DFT results

At the PET-OMAD-S (machine-learned potential) level, ZnCd3S2Te2 (Fmm2, orthorhombic) shows a volume of the conventional unit cell of 883.7 Å³ and a number of atoms in the cell of 32.